DFT results

crystal	symmetry	functional	remark	net magnetic moment [μB/formula unit]
Mn4CuTe8	F-43m	DFT (LDA)	another spin order may be lower	12.43
trigonal Fe<sub>5</sub>La<sub>3</sub>GeO<sub>14</sub>	P3, #143	PBE+U	another spin order may be lower	4.99
orthorhombic ThNF	Pnma, #62	DFT-r2SCAN	-	0.00
trigonal CdCa<sub>2</sub>S<sub>3</sub>	P-3m1, #164	r2SCAN+rVV10	-	0.00
TlCaUCl6	P-31c	r2SCAN+U	-	3.00
monoclinic Ni<sub>2</sub>CaO<sub>4</sub>	P2/c, #13	DFT-r2SCAN	-	2.00
pyrite-type PtSb2	Pa-3	r2SCAN+rVV10	-	0.00
orthorhombic Ga<sub>3</sub>Fe<sub>2</sub>Mn	Cmmm, #65	r2SCAN+rVV10	-	0.00
NaBH4	P42/nmc	DFT-r2SCAN	-	0.00
γ-Zn<sub>11</sub>Pd<sub>2</sub>	-	DFT-r2SCAN	-	0.00
hexagonal Li<sub>3</sub>B<sub>2</sub>	P-6m2, #187	DFT-r2SCAN	-	0.00
cubic MnNiLa<sub>2</sub>S<sub>6</sub>	Fm-3m, #225	DFT-PBEsol	another spin order may be lower	3.42
VTi2S3Se3	P3m1	rVV10	another spin order may be lower	0.79
FeRhNi4	Amm2	DFT-PBEsol	-	6.25
trigonal TaHg<sub>2</sub>NaF<sub>8</sub>	P-31c, #163	DFT-HSE06	-	0.00
triclinic Bi<sub>3</sub>O<sub>10</sub>P<sub>2</sub>	P-1, #2	DFT-r2SCAN	-	0.98